Computed values

Within HSE06+SOC, SnMgAsP (I2<sub>1</sub>2<sub>1</sub>2<sub>1</sub>, #24) is found to have an intrinsic carrier concentration n<sub>i</sub> at T = 900 K of 6.5e+14 per cm³.

Within r2SCAN+SOC, Ba<sub>3</sub>BO<sub>3</sub>P (P6<sub>3</sub>/mmc, #194) is found to have an intrinsic carrier concentration n<sub>i</sub> at T = 900 K of 6.4e+15 per cm³.

Within r2SCAN+SOC, MgCaSrP<sub>2</sub> (Cmc2<sub>1</sub>, #36) is found to have an intrinsic carrier concentration n<sub>i</sub> at T = 900 K of 7.6e+15 per cm³.

Ag<sub>2</sub>GeSeS<sub>2</sub> (Cmc2<sub>1</sub>, #36) was studied in r2SCAN+SOC (remark: The undoped crystal's own electrons and holes change the coefficient by 10 μV/K or more up to 10¹⁹ per cm³ at 900 K, and the second set's often at heavier doping and lower temperature too. Those values hang on the gap, and on giving electrons and holes the same relaxation time. r2SCAN usually makes a gap too narrow. HSE06 gives these bands a gap of 1.45 eV), where its intrinsic carrier concentration n<sub>i</sub> at T = 600 K equals 1.6e+16 per cm³ and its intrinsic carrier concentration n<sub>i</sub> at T = 900 K equals 4.4e+17 per cm³.

Cu<sub>2</sub>Sr<sub>2</sub>O<sub>5</sub> (Pbam, #55) was studied in r2SCAN+SOC (remark: The undoped crystal's own electrons and holes change the coefficient by 10 μV/K or more up to 10²¹ per cm³ at 300 K, up to 10²¹ at 600 K and up to 10²¹ at 900 K, and the second set's often at heavier doping and lower temperature too. Those values, of which some even have their sign reversed, hang on the overlap, and on giving electrons and holes the same relaxation time. r2SCAN can close a real gap), where its intrinsic carrier concentration n<sub>i</sub> at T = 300 K equals 6.5e+20 per cm³, its intrinsic carrier concentration n<sub>i</sub> at T = 600 K equals 9e+20 per cm³ and its intrinsic carrier concentration n<sub>i</sub> at T = 900 K equals 1.2e+21 per cm³.

Y<sub>2</sub>GeTaN<sub>5</sub> (Cmc2<sub>1</sub>, #36) was studied in HSE06+SOC, where its intrinsic carrier concentration n<sub>i</sub> at T = 600 K equals 6.6e+14 per cm³ and its intrinsic carrier concentration n<sub>i</sub> at T = 900 K equals 5.5e+16 per cm³.

Within r2SCAN+SOC, AlMg<sub>14</sub>CuO<sub>16</sub> (P4/mmm, #123) (remark: The undoped crystal's own electrons and holes change the coefficient by 10 μV/K or more up to 10¹⁹ per cm³ at 900 K, and the second set's often at heavier doping and lower temperature too. Those values, of which some even have their sign reversed, hang on the gap, and on giving electrons and holes the same relaxation time. r2SCAN usually makes a gap too narrow. HSE06 gives these bands a gap of 2.36 eV) is found to have an intrinsic carrier concentration n<sub>i</sub> at T = 600 K of 1e+16 per cm³ and an intrinsic carrier concentration n<sub>i</sub> at T = 900 K of 3.6e+17 per cm³.

Within r2SCAN+SOC, Ag2Ga2SeS3 (C2) is found to have an intrinsic carrier concentration n<sub>i</sub> at T = 900 K of 9.5e+15 per cm³.

Within r2SCAN+SOC, MoWSe<sub>4</sub> (Cmm2, #35) (remark: The undoped crystal's own electrons and holes change the coefficient by 10 μV/K or more up to 10¹⁸ per cm³ at 900 K, and the second set's often at heavier doping and lower temperature too. Those values hang on the gap, and on giving electrons and holes the same relaxation time. r2SCAN usually makes a gap too narrow. HSE06 gives these bands a gap of 1.43 eV) is found to have an intrinsic carrier concentration n<sub>i</sub> at T = 600 K of 3.5e+15 per cm³ and an intrinsic carrier concentration n<sub>i</sub> at T = 900 K of 2.4e+17 per cm³.

Within r2SCAN+SOC, Ag<sub>2</sub>SrSiSe<sub>4</sub> (I222, #23) (remark: The undoped crystal's own electrons and holes change the coefficient by 10 μV/K or more up to 10¹⁸ per cm³ at 900 K, and the second set's often at heavier doping and lower temperature too. Those values hang on the gap, and on giving electrons and holes the same relaxation time. r2SCAN usually makes a gap too narrow. HSE06 gives these bands a gap of 0.97 eV) is found to have an intrinsic carrier concentration n<sub>i</sub> at T = 300 K of 1.3e+14 per cm³, an intrinsic carrier concentration n<sub>i</sub> at T = 600 K of 6.8e+16 per cm³ and an intrinsic carrier concentration n<sub>i</sub> at T = 900 K of 7.5e+17 per cm³.

Within r2SCAN+SOC, cadmium selenide (CdSe) (Fm-3m, #225) (remark: The undoped crystal's own electrons and holes change the coefficient by 10 μV/K or more up to 10²⁰ per cm³ at 300 K, up to 10²¹ at 600 K and up to 10²¹ at 900 K, and the second set's often at heavier doping and lower temperature too. Those values hang on the overlap, and on giving electrons and holes the same relaxation time. r2SCAN can close a real gap. HSE06 gives these bands a gap of 0.27 eV) is found to have an intrinsic carrier concentration n<sub>i</sub> at T = 300 K of 2.6e+19 per cm³, an intrinsic carrier concentration n<sub>i</sub> at T = 600 K of 7.2e+19 per cm³ and an intrinsic carrier concentration n<sub>i</sub> at T = 900 K of 1.3e+20 per cm³.

thorium diarsenide (ThAs<sub>2</sub>) (Pnma, #62) was studied in HSE06+SOC, where its intrinsic carrier concentration n<sub>i</sub> at T = 300 K equals 9e+19 per cm³, its intrinsic carrier concentration n<sub>i</sub> at T = 600 K equals 1.1e+20 per cm³ and its intrinsic carrier concentration n<sub>i</sub> at T = 900 K equals 1.5e+20 per cm³.

Within r2SCAN+SOC, Ba2Sn (Pnma) (remark: The undoped crystal's own electrons and holes change the coefficient by 10 μV/K or more up to 10¹⁹ per cm³ at 600 K and up to 10²⁰ at 900 K, and the second set's often at heavier doping and lower temperature too. Those values, of which some even have their sign reversed, hang on the gap, and on giving electrons and holes the same relaxation time. r2SCAN usually makes a gap too narrow. HSE06 gives these bands a gap of 0.38 eV) is found to have an intrinsic carrier concentration n<sub>i</sub> at T = 300 K of 6.2e+16 per cm³, an intrinsic carrier concentration n<sub>i</sub> at T = 600 K of 2.3e+18 per cm³ and an intrinsic carrier concentration n<sub>i</sub> at T = 900 K of 1.4e+19 per cm³.

Ga4As3N (P-43m) was studied in r2SCAN+SOC (remark: The undoped crystal's own electrons and holes change the coefficient by 10 μV/K or more up to 10²¹ per cm³ at 300 K, up to 10²¹ at 600 K and up to 10²¹ at 900 K, and the second set's often at heavier doping and lower temperature too. Those values hang on the overlap, and on giving electrons and holes the same relaxation time. r2SCAN can close a real gap. HSE06 gives these bands no gap), where its intrinsic carrier concentration n<sub>i</sub> at T = 300 K equals 1.1e+20 per cm³, its intrinsic carrier concentration n<sub>i</sub> at T = 600 K equals 1.3e+20 per cm³ and its intrinsic carrier concentration n<sub>i</sub> at T = 900 K equals 1.7e+20 per cm³.

Within HSE06+SOC, Ag<sub>3</sub>P<sub>11</sub> (Cm, #8) is found to have an intrinsic carrier concentration n<sub>i</sub> at T = 900 K of 1.2e+16 per cm³.

Within r2SCAN+SOC, SnZnLa<sub>2</sub>S<sub>5</sub> (Cmc2<sub>1</sub>, #36) (remark: The undoped crystal's own electrons and holes change the coefficient by 10 μV/K or more up to 10¹⁹ per cm³ at 900 K, and the second set's often at heavier doping and lower temperature too. Those values hang on the gap, and on giving electrons and holes the same relaxation time. r2SCAN usually makes a gap too narrow. HSE06 gives these bands a gap of 1.09 eV) is found to have an intrinsic carrier concentration n<sub>i</sub> at T = 600 K of 6e+16 per cm³ and an intrinsic carrier concentration n<sub>i</sub> at T = 900 K of 1.5e+18 per cm³.